Calculated properties

Ca₂CrF₆ in P4₂/mnm, tetragonal
functional: r2SCAN+SOC
local orbital moment on Cr for spin quantisation along the c axis: -0.026 Bohr magnetons

half-Heusler TiNiSn, electrons in the conduction band
functional: HSE06+SOC
S (900 K, doping 1e+18 cm⁻³): -132 uV/K
S (900 K, doping 1e+19 cm⁻³): -268 uV/K
S (900 K, doping 1e+20 cm⁻³): -292 uV/K
S (900 K, doping 1e+21 cm⁻³): -126 uV/K